Calculated properties

- Co6C9H14Se6 (Cm), double counting: fixed, bands: pbesol, kelvin: 600: PBEsol+DMFT at 600 K with a fixed double counting, paramagnetic band gap of the paramagnetic state from DMFT 0.0 eV, mass renormalisation factor within DMFT 1.65, γ per formula unit (DMFT) 78.6 mJ/(mol K²), largest PM-state long-lived site magnetic moment along one axis calculated with DMFT 0.52 μB, maximum instantaneous local moment along a single axis (DMFT) 1.62 μB